{"compound": "Y-Co-Ni compound YCo₃Ni₂", "space_group": "P6/mmm", "system": "(213̄0) slab", "method": "r2SCAN meta-GGA", "surface energy [J m⁻²]": 2.05}
{"compound": "LaCu₃S₃ (lanthanum copper sulfide)", "space_group": "R3̄", "system": "(112̄3) slab", "method": "r2SCAN meta-GGA", "surface energy [J m⁻²]": 0.39}
{"compound": "Sc-Fe-Co compound Sc₃Fe₅Co", "space_group": "P3̄m1", "system": "(101̄2) slab", "method": "r2SCAN meta-GGA", "surface energy [J m⁻²]": 2.24}
{"compound": "Y7NbV8O32", "space_group": "I-4", "system": "(001) surface", "method": "r2SCAN meta-GGA", "surface energy [J m⁻²]": 0.80}
{"compound": "YCo4Si2", "space_group": "P42/mnm", "system": "(201) surface", "method": "r2SCAN meta-GGA", "surface energy [J m⁻²]": 1.94}
{"compound": "triclinic CuO₆V₂ (010) surface", "method": "r²SCAN+rVV10", "surface energy [J m⁻²]": 1.02}
{"compound": "Ir₃B (iridium boride)", "space_group": "P6₃/mmc", "system": "(101̄0) slab", "method": "r2SCAN meta-GGA", "surface energy [J m⁻²]": 2.18}
{"compound": "Ni₃Si₂ (nickel silicide)", "space_group": "Pmmn", "system": "(100) slab, without spin polarization", "method": "r2SCAN meta-GGA", "surface energy [J m⁻²]": 1.80}
{"compound": "Bi₆MoO₁₂ (bismuth molybdenum oxide)", "space_group": "P2₁", "system": "(100) slab", "method": "r2SCAN meta-GGA", "surface energy [J m⁻²]": 0.41}
{"compound": "ZnSn₄Te₅ (zinc tin telluride)", "space_group": "P3m1", "system": "(112̄0) slab", "method": "r²SCAN+rVV10", "surface energy [J m⁻²]": 0.41}
{"compound": "MnP-type GeNi (011) surface", "system": "top layer Ge, then Ni", "method": "r2SCAN meta-GGA", "surface energy [J m⁻²]": 1.32}
{"compound": "B₂Ba₂MnO₆ (010) surface", "space_group": "C2/m", "system": "8.0-Å-thick slab", "method": "HSE06 hybrid DFT", "remark": "not the ground state", "surface energy [J m⁻²]": 0.83}
{"compound": "Ca₆InO₈ (calcium indium oxide)", "space_group": "Fm3̄m", "system": "(111) slab, top layer a half-occupied layer of Ca, then O", "method": "r2SCAN meta-GGA", "surface energy [J m⁻²]": 1.55}
{"compound": "Ta3AlC2", "space_group": "R3m", "system": "(10-17) surface", "method": "r2SCAN meta-GGA", "surface energy [J m⁻²]": 2.20}
{"compound": "B₄C₃V₃W₂ (101̄1) surface", "space_group": "P6̄m2", "method": "r2SCAN meta-GGA", "surface energy [J m⁻²]": 3.34}
{"compound": "Ag4SiO4", "space_group": "P42/n", "system": "(001) surface, 9.3 Å film", "method": "HSE06 hybrid DFT", "surface energy [J m⁻²]": 0.66}
{"compound": "YIrGe₂ (yttrium iridium germanide)", "space_group": "Immm", "system": "(100) slab, top layer YIrGe₂, then YIrGe₂", "method": "r2SCAN meta-GGA", "surface energy [J m⁻²]": 1.53}
{"compound": "Hf-Nb-In compound Hf₂NbIn", "space_group": "Fm3̄m", "system": "(110) slab", "method": "r2SCAN meta-GGA", "surface energy [J m⁻²]": 1.78}
{"compound": "Sc-Cu-Ga compound Sc₂Cu₅Ga₃", "space_group": "Cmc2₁", "system": "(100) slab", "method": "r2SCAN meta-GGA", "surface energy [J m⁻²]": 1.47}
{"compound": "BaIn₂Sn₂Sb₂ (barium indium tin antimonide)", "space_group": "R3̄m", "system": "(011̄8) slab", "method": "r2SCAN meta-GGA", "surface energy [J m⁻²]": 0.52}
{"compound": "Ga₂S₅ (gallium sulfide)", "space_group": "C2/m", "system": "(111) slab", "method": "r²SCAN+rVV10", "remark": "perhaps lowered by a distortion", "surface energy [J m⁻²]": 0.20}
{"compound": "Nowotny–Juza AsLiMg (110) surface", "method": "r2SCAN meta-GGA", "surface energy [J m⁻²]": 0.75}
{"compound": "beta-HgS (211) surface", "space_group": "F4̄3m", "method": "r²SCAN+rVV10", "surface energy [J m⁻²]": 0.35}
{"compound": "Sc-Mg-In compound Sc₄MgIn₃", "space_group": "I4/mmm", "system": "(101) slab", "method": "r2SCAN meta-GGA", "surface energy [J m⁻²]": 1.12}
{"compound": "zircon ErO₄V (101) surface", "system": "top layer Er, then 2 O", "method": "r2SCAN meta-GGA", "surface energy [J m⁻²]": 1.10}
{"compound": "Ca-Zn-Ga compound Ca₃Zn₂Ga", "space_group": "P4/mmm", "system": "(110) slab, 7.6-Å-thick slab", "method": "r2SCAN meta-GGA", "surface energy [J m⁻²]": 0.78}
{"compound": "Ho₂O₂S (0001) surface", "space_group": "P3̄m1", "method": "r2SCAN meta-GGA", "surface energy [J m⁻²]": 1.14}
{"compound": "CsNi₂P₂ (cesium nickel phosphide)", "space_group": "I4/mmm", "system": "(001) slab, without spin polarization", "method": "r2SCAN meta-GGA", "surface energy [J m⁻²]": 0.36}
{"compound": "H-BLaO₃ (001) surface", "system": "top layer 2 O, then La", "method": "r2SCAN meta-GGA", "surface energy [J m⁻²]": 0.67}
{"compound": "CsSrP (cesium strontium phosphide)", "space_group": "Pnma", "system": "(100) slab", "method": "r2SCAN meta-GGA", "surface energy [J m⁻²]": 0.36}
{"compound": "body-centered tetragonal Ga (110) surface", "system": "6.0-Å-thick slab", "method": "DFT (PBEsol)", "surface energy [J m⁻²]": 0.70, "observed": "Ga (Cmce): mean surface energy 0.77 J/m² (293 K)"}
{"compound": "Ba-Mg-Zn-Ga compound BaMgZnGa₂", "space_group": "I4̄m2", "system": "(100) slab, 9.1-Å-thick slab", "method": "PET-MAD-S 1.6 (machine-learned potential)", "surface energy [J m⁻²]": 0.84}